Simulation summary

## triclinic ordered CaTiGe0.25Si0.75O5 (space group P1)
DFT (r2SCAN) results
C45: 28.1 GPa
C46: -1.1 GPa
C56: -0.3 GPa

## Mn2FeGeN (space group P4/mmm)
DFT (r2SCAN) results
C11: 225 GPa
C12: 35.6 GPa
C13: 63.1 GPa
C33: 298 GPa
C44: 47.9 GPa
C66: 48.2 GPa

## monoclinic Ba2In2Sn2P (space group C2/m)
DFT (r2SCAN) results
C44: 18.1 GPa
C55: 18.6 GPa
C66: 7.7 GPa
C15: 18.0 GPa
C25: -2.5 GPa
C35: 0.1 GPa

## orthorhombic LaBC (space group P212121)
DFT (r2SCAN) results
C44: 53.5 GPa
C55: 23.5 GPa
C66: 53.4 GPa

## monoclinic BaV4O9 (space group P2/c)
r²SCAN+U results
C44: 66.2 GPa
C55: 49.6 GPa
C66: 55.2 GPa
C15: -22.7 GPa
C25: -24.8 GPa
C35: -24.9 GPa

## triclinic stannic iodate (space group P-1)
r²SCAN+rVV10 results
C45: -6.6 GPa
C46: -5.5 GPa
C56: 11.3 GPa

## tetragonal Ag2BeGeO4 (space group I-4)
DFT (r2SCAN) results
C11: 191 GPa
C12: 113 GPa
C13: 110 GPa
C33: 140 GPa
C44: 29.5 GPa
C66: 44.6 GPa

## orthorhombic La2Cu4Al5 (space group Fmmm)
DFT (r2SCAN) results
C11: 151 GPa
C12: 61.7 GPa
C13: 87.8 GPa
C22: 112 GPa
C23: 47.2 GPa
C33: 106 GPa

## La2Ru3 (space group Cmce)
DFT (r2SCAN) results
C44: 24.1 GPa
C55: 37.1 GPa
C66: 19.0 GPa

## orthorhombic Sc3CuN (space group Imma)
DFT (r2SCAN) results
C11: 203 GPa
C12: 77.8 GPa
C13: 63.8 GPa
C22: 193 GPa
C23: 78.3 GPa
C33: 219 GPa

## AgP3Se6 (space group C2)
r²SCAN+rVV10 and r²SCAN results
C11: 82.8 GPa
C12: 27.2 GPa
C13: 7.8 GPa
C22: 41.8 GPa
C23: 9.1 GPa
C33: 33.3 GPa

## orthorhombic Mg14FeCrO16 (space group Pmmm)
r²SCAN+U results
C44: 132 GPa
C55: 131 GPa
C66: 146 GPa

## trigonal Rh2AgB (space group P-3m1)
DFT (r2SCAN) results
C11: 176 GPa
C12: 123 GPa
C13: 164 GPa
C33: 243 GPa
C44: 55.3 GPa
C14: -4.4 GPa

## rhombohedral Pd6Zn (space group R-3m)
DFT (r2SCAN) results
remark: elastically unstable
C11: 230 GPa
C12: 165 GPa
C13: 120 GPa
C33: 275 GPa
C44: 17.1 GPa
C14: 43.0 GPa

## monoclinic NbSeI3 (space group C2/c)
r²SCAN+rVV10 results
C11: 31.5 GPa
C12: 7.2 GPa
C13: 9.2 GPa
C22: 23.5 GPa
C23: 13.2 GPa
C33: 66.2 GPa

## tetragonal Ni4AgZn5 (space group P4/mmm)
DFT (r2SCAN) results
C11: 228 GPa
C12: 89.5 GPa
C13: 137 GPa
C33: 165 GPa
C44: 84.2 GPa
C66: 66.0 GPa